La$_{2}$PdPt$_{3}$Ga$_{2}$ (P3m1, No. 156); r2SCAN; ρ × λ (worst axis): 22.7 ×10⁻¹⁶ Ω m²